Q: What does r2SCAN meta-GGA give for SnFe6Y12 (space group No. 204)?
A: The magnetic moment per formula unit is 8.90 μB.

Q: What does GGA-PBE give for Zn4V2Ti3B10 (space group No. 160)?
A: The net magnetisation is 0.00 μB per formula unit.

Q: What does r2SCAN+U give for Mo14La3O30 (space group No. 1)?
A: The total magnetic moment per formula unit is 0.00 μB.

Q: What does r2SCAN meta-GGA give for VCr2AlB4 (space group Pmmm)?
A: The total magnetic moment per formula unit is 0.00 μB.

Task: estimate the rev-vdW-DF2 result for TaTe5 (space group No. 63).
Answer: magnetic moment 0.00 μB per formula unit

Q: What does r2SCAN meta-GGA give for MgLa2Si3O10 (space group No. 2)?
A: The total magnetic moment is 0.00 μB per formula unit.

Q: What does r2SCAN meta-GGA give for CuNi5Mn2 (space group I4/mmm) (remark: another spin order may be lower)?
A: The total spin moment is 10.15 μB per formula unit.

Q: What does r2SCAN meta-GGA give for Mn2PdFeN (space group No. 123) (remark: another spin order may be lower)?
A: The magnetic moment is 10.55 μB/formula unit.

Q: What does B3LYP give for Zn15CaO16 (space group No. 8)?
A: The magnetic moment per formula unit is 0.00 μB.

Q: What does HSE06 hybrid DFT give for MnS (space group I4/m)?
A: The total spin moment per formula unit is 0.00 μB.

Q: What does r2SCANh give for Al4Ga4P6S3 (space group No. 36)?
A: The total magnetic moment per formula unit is 0.00 μB.

Task: estimate the r2SCAN meta-GGA result for ThCu2Al3 (space group P6/mmm).
Answer: net moment 0.00 μB/formula unit

Q: What does r2SCAN meta-GGA give for PdNaH (space group No. 123)?
A: The net magnetic moment is 0.00 μB per formula unit.

Task: estimate the r2SCAN meta-GGA result for CoCuRbTe2 (space group No. 119) (remark: another spin order may be lower).
Answer: magnetic moment 2.82 μB/formula unit

Task: estimate the HSE06+D3 result for As2Te3 (space group No. 12).
Answer: net magnetic moment 0.00 μB per formula unit

Q: What does rev-vdW-DF2 give for PrNHCl (space group Pnma) (remark: 4f moments left out)?
A: The total spin moment per formula unit is 0.00 μB.